First-principles data

Crystal & Symmetry & Functional & Result \\
\hline
TiZn6Al & Cmmm & r2SCAN & ρλ product along the least favorable axis 18.4 ×10⁻¹⁶ Ω m² \\
HfMgSc$_{2}$ & P4/mmm & r2SCAN & ρλ product along the least favorable axis 74.3 ×10⁻¹⁶ Ω m² \\
AuCuPtLa$_{2}$ & P2$_{1}$/m & r2SCAN & ρλ product along the least favorable axis 30.8 ×10⁻¹⁶ Ω m² \\
AlAu$_{2}$Ca & R-3m & r2SCAN & ρλ product along the least favorable axis 25.2 ×10⁻¹⁶ Ω m² \\
GaMgCe & P-62m & r2SCAN & ρλ product along the least favorable axis 231 ×10⁻¹⁶ Ω m² \\
In$_{5}$CuLa & P4/mmm & r2SCAN & ρλ product along the least favorable axis 16.0 ×10⁻¹⁶ Ω m² \\
Ag2CoSn3Se8 & R-3m & r2SCAN & ρλ product along the least favorable axis 130 ×10⁻¹⁶ Ω m²; transport spin polarisation 98 % \\
Ga$_{2}$Co$_{5}$Ti & I4/mmm & r2SCAN & ρλ product along the least favorable axis 31.8 ×10⁻¹⁶ Ω m²; transport spin polarisation 72 % \\
IrRu$_{2}$La$_{6}$ & C2/m & r2SCAN & ρλ product along the least favorable axis 34.3 ×10⁻¹⁶ Ω m²; transport spin polarisation 5 % \\
Ta3Si & I-4 & r2SCAN & ρλ product along the least favorable axis 44.4 ×10⁻¹⁶ Ω m² \\
Sn$_{4}$PtRh$_{3}$La$_{2}$ & P-4m2 & r2SCAN & ρλ product along the least favorable axis 35.8 ×10⁻¹⁶ Ω m² \\
Pb$_{2}$Li$_{7}$ & P-3m1 & r2SCAN & ρλ product along the least favorable axis 43.5 ×10⁻¹⁶ Ω m² \\
In$_{3}$Nb$_{12}$Si & Pmmm & r2SCAN & ρλ product along the least favorable axis 13.9 ×10⁻¹⁶ Ω m² \\
ZnPd$_{5}$Mg$_{2}$ & Pbam & r2SCAN & ρλ product along the least favorable axis 22.9 ×10⁻¹⁶ Ω m² \\
Ba2Ag5In5 & Pmmm & r2SCAN & ρλ product along the least favorable axis 25.8 ×10⁻¹⁶ Ω m² \\
NbV2Ir & P42/mmc & r2SCAN & ρλ product along the least favorable axis 13.8 ×10⁻¹⁶ Ω m² \\
AgCuBaGe$_{2}$ & I-4m2 & r2SCAN & ρλ product along the least favorable axis 16.5 ×10⁻¹⁶ Ω m² \\
CrPt6Ga & P4/mmm & r2SCAN & ρλ product along the least favorable axis 9.38 ×10⁻¹⁶ Ω m²; transport spin polarisation -4 % \\
RuFeTa$_{6}$ & I4/mmm & r2SCAN & ρλ product along the least favorable axis 24.2 ×10⁻¹⁶ Ω m² \\
ZnBa$_{5}$ & C2/m & r2SCAN & ρλ product along the least favorable axis 60.3 ×10⁻¹⁶ Ω m²; transport spin polarisation 4 % \\
La6RuRh & R-3 & r2SCAN & ρλ product along the least favorable axis 29.3 ×10⁻¹⁶ Ω m² \\
Al$_{4}$CuCa$_{2}$Ge$_{2}$ & I4/mmm & r2SCAN & ρλ product along the least favorable axis 35.4 ×10⁻¹⁶ Ω m² \\
SnGaPd$_{4}$ & Pnma & r2SCAN & ρλ product along the least favorable axis 18.1 ×10⁻¹⁶ Ω m² \\
Pd$_{2}$NiCo & P4/mmm & r2SCAN & ρλ product along the least favorable axis 7.27 ×10⁻¹⁶ Ω m²; transport spin polarisation 34 % \\